DFT results

GeS [P3m1] (at 600 K) was studied in r2SCAN+rVV10, where its median group speed of heat-carrying modes in the direction of best heat conduction equals 2.2 km/s and its median heat-carrier lifetime in the most thermally conductive direction equals 4.5 ps.

AgPtTeO6 [C2/c] (600 K) was studied in r2SCAN meta-GGA, where its median group speed of heat-carrying modes in the direction of best heat conduction equals 2.0 km/s and its median heat-carrier lifetime in the most thermally conductive direction equals 6.8 ps.

Se2S [C2] (600 K) was studied in r2SCAN+rVV10, where its median group speed of heat-carrying modes in the direction of best heat conduction equals 1.9 km/s and its median heat-carrier lifetime in the most thermally conductive direction equals 2.4 ps.

Within r2SCAN+rVV10, 2H-MoSeS (300 K) is found to have a v_median of heat carriers along the axis of smallest κ of 1.5 km/s and a median phonon lifetime (heat-carrying modes, minimum-κ direction) of 94 ps.

Within r2SCAN+rVV10, BaGa2Te4 [Cccm] (600 K) is found to have a v_median of heat carriers along the axis of smallest κ of 1.1 km/s and a median phonon lifetime (heat-carrying modes, minimum-κ direction) of 12 ps.

SbSe2 [C2/m] (300 K) was studied in r2SCAN+rVV10, where its v_median of heat carriers along the axis of smallest κ equals 1.0 km/s and its median phonon lifetime (heat-carrying modes, minimum-κ direction) equals 17 ps.

ZrGe2 [Cmcm] (600 K) was studied in r2SCAN meta-GGA, where its v_median of heat carriers along the axis of smallest κ equals 2.1 km/s and its median phonon lifetime (heat-carrying modes, minimum-κ direction) equals 7.3 ps.

Within r2SCAN+rVV10, MnHfSe4 [P2/m] (300 K) is found to have a median group speed of heat-carrying modes in the direction of best heat conduction of 1.8 km/s and a median heat-carrier lifetime in the most thermally conductive direction of 17 ps.

Within r2SCAN meta-GGA, RbCo2Se3 [Cmcm] (at 300 K) is found to have a v_median of heat carriers along the axis of smallest κ of 0.84 km/s and a median phonon lifetime (heat-carrying modes, minimum-κ direction) of 8.0 ps.

Within r2SCAN+U, ZnMn2O6 [P-31m] (300 K) is found to have a median group speed of heat-carrying modes in the direction of best heat conduction of 2.8 km/s and a median heat-carrier lifetime in the most thermally conductive direction of 5.6 ps.

β-ReCl4 [P2/c] (300 K) was studied in r2SCAN+rVV10, where its v_median of heat carriers along the axis of smallest κ equals 0.91 km/s and its median phonon lifetime (heat-carrying modes, minimum-κ direction) equals 11 ps.

Within r2SCAN+rVV10, Ba2MnHfSe5 [Cmc21] (at 600 K) is found to have a v_median of heat carriers along the axis of smallest κ of 1.2 km/s and a median phonon lifetime (heat-carrying modes, minimum-κ direction) of 9.6 ps.

Ba2Ca2Cu3HgO8 [P4/mmm] (at 600 K) was studied in r2SCAN meta-GGA, where its median group speed of heat-carrying modes in the direction of best heat conduction equals 2.1 km/s and its median heat-carrier lifetime in the most thermally conductive direction equals 0.98 ps.

ScP3O9 [Cc] (300 K) was studied in r2SCAN meta-GGA, where its κ-weighted median phonon speed equals 2.6 km/s.

Sm3AgSiS7 [P6_3] (600 K) was studied in r2SCAN meta-GGA, where its v_median of heat carriers along the axis of smallest κ equals 1.8 km/s and its median phonon lifetime (heat-carrying modes, minimum-κ direction) equals 6.6 ps.

Pd(NO3)2 [P2_1/c] (300 K) was studied in r2SCAN+rVV10, where its κ-weighted median phonon speed equals 2.3 km/s.

AgCO3 [C2/c] (300 K) was studied in r2SCAN meta-GGA, where its median group speed of heat-carrying modes in the direction of best heat conduction equals 2.6 km/s.

Within r2SCAN meta-GGA, Cs3GdSb2O6 [P-3m1] (600 K) is found to have a median group speed of heat-carrying modes in the direction of best heat conduction of 1.7 km/s and a median heat-carrier lifetime in the most thermally conductive direction of 7.7 ps.

Cu2(AsO4)Cl [P2_1/m] (600 K) was studied in r2SCAN meta-GGA, where its v_median of heat carriers along the axis of smallest κ equals 1.6 km/s and its median phonon lifetime (heat-carrying modes, minimum-κ direction) equals 3.2 ps.

Within r2SCAN meta-GGA, SrHfTeO6 [P-31c] (600 K) is found to have a v_median of heat carriers along the axis of smallest κ of 1.5 km/s and a median phonon lifetime (heat-carrying modes, minimum-κ direction) of 7.0 ps.

InWO4 [Cmmm] (600 K) was studied in r2SCAN+U, where its median group speed of heat-carrying modes in the direction of best heat conduction equals 3.0 km/s and its median heat-carrier lifetime in the most thermally conductive direction equals 5.4 ps.

LiPbP3O9 [P-1] (300 K) was studied in r2SCAN meta-GGA, where its v_median of heat carriers along the axis of smallest κ equals 1.3 km/s.

Within r2SCAN+rVV10, Rb6O2Se [P31m] (300 K) is found to have a median group speed of heat-carrying modes in the direction of best heat conduction of 1.1 km/s and a median heat-carrier lifetime in the most thermally conductive direction of 8.4 ps.

Ga2S3 [Cmc2_1] (300 K) was studied in r2SCAN+rVV10, where its median group speed of heat-carrying modes in the direction of best heat conduction equals 2.5 km/s and its median heat-carrier lifetime in the most thermally conductive direction equals 13 ps.

W3MoS8 [P-6m2] (at 600 K) was studied in r2SCAN+rVV10, where its median group speed of heat-carrying modes in the direction of best heat conduction equals 2.6 km/s and its median heat-carrier lifetime in the most thermally conductive direction equals 38 ps.

Within r2SCAN meta-GGA, LiScS2 [R-3m] (300 K) is found to have a v_median of heat carriers along the axis of smallest κ of 2.3 km/s and a median phonon lifetime (heat-carrying modes, minimum-κ direction) of 6.8 ps.

Within r2SCAN meta-GGA, SmCrS3 [Pnma] (300 K) is found to have a v_median of heat carriers along the axis of smallest κ of 2.0 km/s and a median phonon lifetime (heat-carrying modes, minimum-κ direction) of 14 ps.

Within r2SCAN+rVV10, C6H4Cl2N2NiO [P2/c] (300 K) is found to have a κ-weighted median phonon speed of 2.1 km/s.

Within r2SCAN+U, SrCo4O8 [C2/m] (300 K) is found to have a v_median of heat carriers along the axis of smallest κ of 3.2 km/s and a median phonon lifetime (heat-carrying modes, minimum-κ direction) of 25 ps.

AuF [P21/m] (at 300 K) was studied in r2SCAN+rVV10, where its v_median of heat carriers along the axis of smallest κ equals 0.73 km/s and its median phonon lifetime (heat-carrying modes, minimum-κ direction) equals 10 ps.

Within r2SCAN+rVV10, TiOF2 [C222_1] (300 K) is found to have a v_median of heat carriers along the axis of smallest κ of 1.9 km/s and a median phonon lifetime (heat-carrying modes, minimum-κ direction) of 11 ps.

SmBr3 [Cmcm] (300 K) was studied in r2SCAN+rVV10, where its v_median of heat carriers along the axis of smallest κ equals 1.0 km/s and its median phonon lifetime (heat-carrying modes, minimum-κ direction) equals 28 ps.